[r²SCAN] Mn2InCr3Se8 in R-3m: shear elastic modulus = 28 GPa, tensile modulus = 74 GPa
[r²SCAN] Mn2Ru2RhSn in P-3m1, no. 164: shear elastic modulus = 100 GPa, tensile modulus = 256 GPa
[r²SCAN] Pd9CuSb2 in P4/mmm: shear elastic modulus = 47.0 GPa, tensile modulus = 129 GPa, Poisson's ratio = 0.37, mass density = 11.3 g/cm^3, bulk modulus of elasticity = 166 GPa, universal anisotropy index (5G_V/G_R + K_V/K_R − 6) = 0.92
[r²SCAN] Ti12InGa3 in Pmmm, no. 47: shear elastic modulus = 65.0 GPa, tensile modulus = 164 GPa, Poisson's ratio = 0.26, mass density = 5.57 g/cm^3, bulk modulus of elasticity = 113 GPa, universal anisotropy index (5G_V/G_R + K_V/K_R − 6) = 0.03
[r²SCAN] Sr3CaRhO6 in R-3c, no. 167: shear elastic modulus = 62.1 GPa, tensile modulus = 157 GPa, Poisson's ratio = 0.27, mass density = 5.35 g/cm^3, bulk modulus of elasticity = 112 GPa, universal anisotropy index (5G_V/G_R + K_V/K_R − 6) = 0.17
[r²SCAN] Ca5Pd6Ge6 in Im-3m, no. 229: shear elastic modulus = 45.1 GPa, tensile modulus = 114 GPa, Poisson's ratio = 0.26, mass density = 6.26 g/cm^3, bulk modulus of elasticity = 79.8 GPa, universal anisotropy index (5G_V/G_R + K_V/K_R − 6) = 0.05
[r²SCAN] CsK(H6TeO6)(SO4) in P2_1/c, no. 14: shear elastic modulus = 11.9 GPa, tensile modulus = 31.5 GPa, Poisson's ratio = 0.32, mass density = 3.28 g/cm^3, bulk modulus of elasticity = 28.5 GPa, universal anisotropy index (5G_V/G_R + K_V/K_R − 6) = 1.1
[r²SCAN] HfNbSn in I4/mmm, no. 139: shear elastic modulus = 39 GPa, tensile modulus = 108 GPa
[r²SCAN] BaZr(BO3)2 in R-3c, no. 167: shear elastic modulus = 35.9 GPa, tensile modulus = 95.8 GPa, Poisson's ratio = 0.34, mass density = 4.37 g/cm^3, bulk modulus of elasticity = 85.8 GPa, universal anisotropy index (5G_V/G_R + K_V/K_R − 6) = 3.5
[r²SCAN] BaTiNiP2 in I-4m2, no. 119: shear elastic modulus = 40.0 GPa, tensile modulus = 102 GPa, Poisson's ratio = 0.28, mass density = 5.03 g/cm^3, bulk modulus of elasticity = 75.0 GPa, universal anisotropy index (5G_V/G_R + K_V/K_R − 6) = 0.14
[r2SCAN+U] BaMnAlF7 in C2/c, no. 15: shear elastic modulus = 30.1 GPa, tensile modulus = 79.5 GPa, Poisson's ratio = 0.32, mass density = 4.53 g/cm^3, bulk modulus of elasticity = 73.8 GPa, universal anisotropy index (5G_V/G_R + K_V/K_R − 6) = 0.39
[r²SCAN] La2NiRh in Amm2, no. 38: shear elastic modulus = 17.1 GPa, tensile modulus = 47.4 GPa, Poisson's ratio = 0.38, mass density = 7.86 g/cm^3, bulk modulus of elasticity = 67.1 GPa, universal anisotropy index (5G_V/G_R + K_V/K_R − 6) = 1.1